{"formula": "Tl3OI", "sg": "R-3", "xc": "r2SCAN+rVV10", "total magnetic moment per formula unit [μB]": 0.00}
{"formula": "Ba3Sb2O8", "sg": "R-3m", "xc": "r²SCAN", "total magnetic moment per formula unit [μB]": 0.00}
{"formula": "KTiF2Cl2", "sg": "P4/mmm", "xc": "r2SCAN+SOC", "remark": "another spin order may be lower", "total magnetic moment per formula unit [μB]": 1.00}
{"formula": "chalcopyrite AgGaS2", "sg": "I-42d", "xc": "PBE0", "total magnetic moment per formula unit [μB]": 0.00}
{"formula": "KAuSb", "sg": "Pmmn", "xc": "r²SCAN", "total magnetic moment per formula unit [μB]": 0.00}
{"formula": "MgPSe3", "sg": "R-3", "xc": "r2SCAN+rVV10", "total magnetic moment per formula unit [μB]": 0.00}
{"formula": "Cu13Co2", "sg": "C2/m", "xc": "SOGGA11", "remark": "another spin order may be lower", "total magnetic moment per formula unit [μB]": 2.05}
{"formula": "MnIrCoGe", "sg": "F-43m", "xc": "r²SCAN", "total magnetic moment per formula unit [μB]": 5.02}
{"formula": "ThNi2B2C", "sg": "I4/mmm", "xc": "r²SCAN", "total magnetic moment per formula unit [μB]": 0.00}
{"formula": "NaLiF2", "sg": "Fd-3m", "xc": "r²SCAN", "total magnetic moment per formula unit [μB]": 0.00}
{"formula": "Sc2Si2N4Se", "sg": "R-3m", "xc": "r2SCAN+rVV10", "total magnetic moment per formula unit [μB]": 0.00}
{"formula": "CrAg8", "sg": "I4/mmm", "xc": "optB88-vdW", "total magnetic moment per formula unit [μB]": 4.40}